First-principles data

Calculations on trigonal La2O3(0001) deposited on trigonal SrZn2P2(0001) with r²SCAN+rVV10 yield a work of separation W_sep of 1.66 J/m², a shortest nearest-neighbor distance across the interface of 2.03 angstrom and an interfacial dipole of -1.89 eV.
Calculations on orthorhombic Li2Rb2SeTe (space group Imma) with DFT-PBEsol yield a lowest q = 0 optical phonon frequency ν_opt (minus sign if imaginary) of 55.21 1/cm, an average electronic part of the relative permittivity of 4.415 and a directionally averaged long-wavelength refractive index of 2.101.
Calculations on tetragonal Ni3P (space group I-4) with HSE06+D3 yield a bulk modulus K of 223 GPa. Measurements on it find a bulk modulus of 195 GPa (schreibersite, 298 K, isothermal, third-order Birch-Murnaghan fit, powder and single-crystal data, synchrotron XRD compression).
Calculations on hexagonal GeMnTa (10-10) (space group P-62m) (outermost layer half a layer of Mn, subsurface Ge) with DFT-r2SCAN yield a work function of 4.2 eV.
Calculations on tetragonal Ba4Ca4Sr5 (space group I4/m) with DFT-r2SCAN yield an E_above_hull of 43 meV atom⁻¹, a cohesive energy E_c of 1.93 eV per atom and a density ρ of 2.66 g/cm^3.
With DFT-r2SCAN, we obtain for orthorhombic LiO2Tb (space group Pnma) a 5d orbital population per Tb atom (occupied states) of 1.3, a barycentre of the filled part of the Tb 5d band referenced to the valence band edge E_v of -1.84 eV, a 2p orbital population per O atom (occupied states) of 5.0 and a barycentre of the filled part of the O 2p band referenced to the valence band edge E_v of -1.20 eV.
Calculations on tetragonal GeHgSb2 (space group I-42d) with r²SCAN+rVV10 yield an average Bader charge of Hg of -0.16 e, an average Bader charge of Ge of 0.00 e and an average Bader charge of Sb of 0.08 e.
With DFT-r2SCAN, we obtain for hexagonal B4FeTa (space group P6/mmm) a largest local spin moment inside an integration sphere of 2.76 Bohr magnetons.
Calculations on an O monovacancy in orthorhombic BaO9Ti4 (space group Pmmn) (site 4e at 0.25 0.6 0.94, in the growth that favours it most) with r²SCAN with HSE06 band edges (remark: further charges may be stable) yield a ΔH_f (E_F = E_VBM + E_g/2) of -1.29 eV.
With r²SCAN with HSE06 band edges, we obtain for a Mg monovacancy in orthorhombic MgO6PdPt2 (space group Cmmm) (remark: further charges may be stable) a number of unpaired electrons (q = 0) of 2, a number of unpaired electrons (q = -1) of 1 and a number of unpaired electrons (q = -2) of 0.00.
Calculations on cubic F6SrW (space group Fm-3m) with PET-OMat-S (machine-learned potential) (remark: without LO-TO splitting) yield a highest Γ-point phonon frequency of 592 1/cm.
Calculations on monoclinic AsCrO6Tl (space group C2) with DFT-r2SCAN yield a formation energy per atom of -1.5 eV per atom.
Calculations on tetragonal Ag3Ba2Ga4In (space group P-4m2) with DFT-r2SCAN yield a real dielectric function ε_1(633 nm) of -8.8 and an ε″(633 nm) of 15.
With DD-r²SCANH with spin-orbit coupling, we obtain for tetragonal Se4SiSn (space group I-42m) a DD-r2SCANH minimum direct gap minus fundamental gap of 0.15 eV.
Calculations on orthorhombic Ge5Si2Sn (space group Pmm2) with DFT-r2SCAN yield a calculated minimum vertical band gap of 0.497 eV.
Calculations on amorphous Ge0.27Te0.28Se0.45 with DFT-r2SCAN (remark: a learned potential made the glass) yield a static dielectric constant of 11.519.